Simulation summary

* Pd6GeAs2 (space group P-62m): r2SCAN meta-GGA interband ε2 at 3 eV 13, interband ε2 at 5 eV 6.9
* MgTi3O4 (space group Pm-3m, #221): r2SCAN+U, by a search for non-collinear orders total magnetic moment allowing for noncollinear order 0.00 μB per formula unit
* Ta7Fe6 (0001) surface (space group R-3m, #166): r2SCAN meta-GGA surface energy σ 2.8 J/m^2
* AgGaTe2 (space group Pna2_1, #33), temperature: 900, bands: hse06, carriers: electrons, doping: 19: phonons at Γ and the response to a field (r2SCAN) AMSET input static dielectric constant ε0 11.5, effective polar optical phonon energy 21 meV
* Cs2MnSnTe4 (space group Fddd, #70): r2SCAN+rVV10 zz component of the Cs electric-field-gradient tensor in its principal axis system 3.69 ×10²¹ V/m², (Vxx − Vyy)/Vzz at the Cs site 0.97, abs(CQ) for Cs 0.306 MHz, highest nuclear quadrupole resonance frequency of cesium 0.059 MHz, zz component of the Mn electric-field-gradient tensor in its principal axis system -0.72 ×10²¹ V/m², (Vxx − Vyy)/Vzz at the Mn site 0.40
* La3CoGaS7 (11-20) surface (space group P6_3, #173), outermost layer a half-occupied layer of S, subsurface a half-occupied layer of Co2Ga2S2, a half-occupied layer of S, La, 2 S, S, LaS, La, La, LaS, S, 2 S, La and 2 S: r2SCAN meta-GGA outward shift δz of outer S atoms with respect to mid-slab -0.62 Å
* MgZn2O3 (space group Imm2, #44), electrons in the conduction band: r2SCAN + spin-orbit coupling thermoelectric power at 300 K and a carrier density of 1e+18 cm⁻³ -326 μV/K, thermoelectric power at 300 K and a carrier density of 1e+19 cm⁻³ -146 μV/K, thermoelectric power at 300 K and a carrier density of 1e+20 cm⁻³ -40 μV/K
* Rb2NbNiS4 (space group Fddd, #70): r2SCAN+rVV10 energy above hull (E_hull) 27 meV/atom, crystal binding energy relative to isolated atoms 4.42 eV atom⁻¹, calculated density 3.44 g/cm^3
* sphalerite-type CdSe, T/K = 300: r2SCAN+rVV10 κph 7.1 W m-1 K-1, isotopically pure lattice thermal conductivity 7.3 W m-1 K-1, κL at 100 nm grain size 3.3 W m-1 K-1, lattice heat diffusivity 5.0 mm²/s, CV 1.41 MJ/(m³ K), Cv-weighted anharmonic phonon linewidth as % of frequency 2.6; vs expt.: CdSe (wurtzite, P63mc): thermal conductivity = 9 W/(m K) (300 K)
* trigonal AgScSe2(10-12) grown on orthorhombic SrCaGe(001): r2SCAN+rVV10 work of separation 1.08 J/m^2, shortest nearest-neighbour distance across the interface 2.51 Å, interface dipole 1.83 eV
* RhTaO4 (space group I4_1md, #109): r2SCAN meta-GGA nonpolar reference energy per atom above the polar state 585 meV/atom
* PdRh3Te6 (space group R3, #146): r2SCAN meta-GGA wavelength of the reflectance dip 650 nm, dip reflectivity R_dip 50 %